When P-6m2 NbN(10-10) on F-43m ZnSe(110) is calculated with r2SCAN+rVV10, the closest atomic contact across the interface is 2.09 Å and the interfacial dipole energy is -0.19 eV.

We ran r2SCAN+rVV10 on MnIr(112) on a SiS2(010) substrate and found that its closest atomic contact across the interface is 2.31 Å and its interfacial dipole energy is -1.08 eV.

When LiPd(10-10) on a NaHF2(01-12) substrate is calculated with r2SCAN+rVV10, the closest atomic contact across the interface is 1.84 Å and the interfacial dipole energy is 1.03 eV.

When Mo3Si(111) on a SrZn2P2(0001) substrate is calculated with r2SCAN+rVV10, the closest atomic contact across the interface is 2.45 Å and the interfacial dipole energy is -0.19 eV.

When FeNi3(110) on an AgSbF6(110) substrate is calculated with r2SCAN+rVV10, the closest atomic contact across the interface is 1.84 Å and the interfacial dipole energy is -3.10 eV.

When RhSi(100) on a Si2CN4(100) substrate is calculated with r2SCAN+rVV10, the closest atomic contact across the interface is 1.76 Å and the interfacial dipole energy is -0.79 eV.

When Fm-3m CoSi2(111) on Fm-3m CeO2(111) is calculated with r2SCAN+rVV10, the closest atomic contact across the interface is 1.68 Å and the interfacial dipole energy is 0.681 eV.

When NbAs(001) on a RuB2(100) substrate, fit 4 is calculated with r2SCAN+rVV10, the closest atomic contact across the interface is 2.27 Å.

We ran r2SCAN+rVV10 on Pnnm RuP2(010) on Fddd BaAu2P4(001) and found that its closest atomic contact across the interface is 2.19 Å.

When MoSi2(001) on an AgScO2(01-12) substrate is calculated with r2SCAN+rVV10, the closest atomic contact across the interface is 1.70 Å and the interfacial dipole energy is 1.26 eV.

We ran r2SCAN+rVV10 on Os(10-10) on a hexagonal CdSe(10-10) substrate and found that its closest atomic contact across the interface is 2.41 Å and its interfacial dipole energy is 0.59 eV.

We ran r2SCAN+rVV10 on P63/mmc Sr(0001) on R-3m Bi2Te3(0001) and found that its closest atomic contact across the interface is 3.33 Å.

When PtCoO2(01-12) on a RbIO3(11-20) substrate is calculated with r2SCAN+rVV10, the closest atomic contact across the interface is 1.89 Å and the interfacial dipole energy is 1.27 eV.

When AlAsO4(0001) on a rhombohedral Al2O3(0001) substrate, fit 2 is calculated with r2SCAN+rVV10, the closest atomic contact across the interface is 1.79 Å and the interfacial dipole energy is 0.243 eV.

When LuPd(100) on a CaO(100) substrate is calculated with r2SCAN+rVV10, the closest atomic contact across the interface is 2.35 Å and the interfacial dipole energy is 3.72 eV.

We ran r2SCAN+rVV10 on Ni3S2(10-11) on a Sb2S3(100) substrate and found that its closest atomic contact across the interface is 2.23 Å and its interfacial dipole energy is 0.20 eV.

We ran r2SCAN+rVV10 on Cmcm ZrSi2(010) on P21/c NdSe2(100) and found that its closest atomic contact across the interface is 2.64 Å.

We ran r2SCAN+rVV10 on Ni(110) on a SrY2O4(001) substrate and found that its closest atomic contact across the interface is 1.92 Å and its interfacial dipole energy is 1.23 eV.

When I4/mmm In(110) on C2/m Y2Si2O7(110) is calculated with r2SCAN+rVV10, the closest atomic contact across the interface is 2.36 Å and the interfacial dipole energy is 0.44 eV.

When Pm-3m VTc(100) on Fm-3m PbSe(100) is calculated with r2SCAN+rVV10, the closest atomic contact across the interface is 2.64 Å.

When I41/amd Sn(100) on Pmc21 ScAlN2(100) [wurtzite (11-20)] is calculated with r2SCAN+rVV10, the closest atomic contact across the interface is 2.19 Å and the interfacial dipole energy is 2.09 eV.

When ScAl3(100) on an AlSb(100) substrate is calculated with r2SCAN+rVV10, the closest atomic contact across the interface is 2.73 Å and the interfacial dipole energy is -0.85 eV.

When cubic NbN(100) on a Bi2GeTe4(0001) substrate is calculated with r2SCAN+rVV10, the closest atomic contact across the interface is 3.07 Å.

We ran r2SCAN+rVV10 on ZrW2(100) on a Si(100) substrate and found that its closest atomic contact across the interface is 2.48 Å and its interfacial dipole energy is -0.29 eV.

We ran r2SCAN+rVV10 on AlInAs2(100) [zincblende (110)] on a trigonal GeO2(10-11) substrate and found that its closest atomic contact across the interface is 1.74 Å.

We ran r2SCAN+rVV10 on R32 Ni3S2(21-31) on I4/mmm Nd2O2Te(103) and found that its closest atomic contact across the interface is 2.07 Å and its interfacial dipole energy is 1.02 eV.

We ran r2SCAN+rVV10 on Nd2S3(100) on a Ge(100) substrate and found that its closest atomic contact across the interface is 2.41 Å and its interfacial dipole energy is 0.156 eV.

When I-42d MgGeP2(100) on P-4m2 Si3Ge(110) [diamond structure (100)], fit 3 is calculated with r2SCAN+rVV10, the minimum atom–atom separation across the interface is 2.31 Å.

When CoPt(001) on a cubic GeTe(100) substrate is calculated with r2SCAN+rVV10, the closest atomic contact across the interface is 2.39 Å and the interfacial dipole energy is 0.25 eV.

We ran r2SCAN+rVV10 on FeAl6(100) on a Na3OCl(110) substrate and found that its closest atomic contact across the interface is 1.82 Å and its interfacial dipole energy is 3.75 eV.

When Mo2B(001) on a GaP(100) substrate is calculated with r2SCAN+rVV10, the closest atomic contact across the interface is 2.42 Å and the interfacial dipole energy is -1.04 eV.

We ran r2SCAN+rVV10 on P63/mmc Cd(10-11) on F-43m CdSe(110) and found that its closest atomic contact across the interface is 2.72 Å.